Simulation summary

PET-OMat (a learned potential that was trained on PBE), at its own relaxed structure and not DFT's run on Li3Al2 (R-3m) finished: unit cell volume (hexagonal axes, Z = 3) = 241.5 Å³, volume per atom = 16.10 Å³
r2SCAN run on intermetallic BaCaPb (P-62m) finished: unit cell volume = 352.1 Å³, number of formula units Z = 3, volume per atom = 39.12 Å³
SevenNet-0 (machine-learned potential) run on cesium copper chloride (CsCu2Cl3) (Cmcm) finished: unit cell volume (Z = 4) = 649.6 Å³
PBE run on ordered Zr0.5Ti0.5O2 (Pmc21) finished: unit cell volume = 228.2 Å³, number of atoms in the cell = 12, volume per atom = 19.02 Å³
r2SCAN run on intermetallic TiRhPdAl (I-4m2) finished: unit cell volume (8 atoms) = 115.4 Å³
r2SCAN run on palmierite-type Ba3V2O8 finished: unit cell volume (hexagonal axes, 39 atoms) = 620.1 Å³
PBEsol run on NaSb (P21/c) finished: unit cell volume (Z = 8) = 466.1 Å³
r2SCANh run on Nb3Se5Cl7 (P21/m) finished: unit cell volume (30 atoms) = 811.5 Å³
r2SCAN run on HgZn4SSe4 (F222) finished: unit cell volume = 932.1 Å³, number of formula units Z = 4, volume per atom = 23.30 Å³
PBEsol+U run on strontium calcium oxide (Sr3CaO4) (Pm-3m) finished: unit cell volume = 128.6 Å³, number of formula units Z = 1
r2SCAN run on strontium zinc sulfide (SrZnS2) (P4/mbm) finished: unit cell volume (8 atoms) = 193.6 Å³, volume per atom = 24.20 Å³
r2SCAN run on Pd2NiIn4 (R-3m) (remark: doubtful: two programs disagree under PBEsol) finished: unit cell volume (hexagonal axes, 21 atoms) = 424.5 Å³
GFN1-xTB (tight binding) run on Ti4C3N (Pm-3m) finished: unit cell volume = 77.26 Å³, number of formula units Z = 1
r2SCAN+rVV10 run on CsLiHfTe3 (Cmcm) finished: unit cell volume = 779.8 Å³, number of atoms in the cell = 24, volume per atom = 32.49 Å³
r2SCAN run on BaZr(BO3)2 (R-3c) finished: unit cell volume (hexagonal axes, Z = 6) = 789.0 Å³, volume per atom = 13.15 Å³
r2SCAN+rVV10 run on niobium molybdenum selenide (NbMoSe4) (Pmma) finished: unit cell volume (12 atoms) = 256.8 Å³
PBEsol run on GeZn2O3 (P3m1) finished: unit cell volume (Z = 2) = 157.0 Å³, volume per atom = 13.08 Å³
LDA run on potassium boride (KB6) (Pm-3m) finished: unit cell volume = 72.20 Å³, number of formula units Z = 1
HSE06 run on intermetallic TaTiCo4Al4 (Cmmm) finished: unit cell volume = 278.3 Å³, number of formula units Z = 2
r2SCAN run on intermetallic Ir4Zn2InSn (P4/mmm) finished: unit cell volume (Z = 1) = 121.6 Å³
r2SCAN+D4 run on rubidium strontium antimonide (RbSrSb) (P4/nmm) finished: unit cell volume = 273.4 Å³, number of formula units Z = 2
r2SCAN+rVV10 run on yttrium molybdenum selenide (YMoSe3) (C2/m) finished: unit cell volume = 471.2 Å³, number of formula units Z = 4
PET-OMAD-S (machine-learned potential) run on intermetallic TiAl3 (P4/mmm) finished: unit cell volume (4 atoms) = 64.19 Å³
r2SCAN run on Ca2NiAg (Amm2) finished: unit cell volume (Z = 2) = 192.6 Å³